We ran PBEsol+DMFT on CaCoNiGe2 (space group I-4m2) (under biaxial strain of -1% in the (001) plane) and found that its linear specific heat coefficient γ is 14.210 mJ/(mol K²).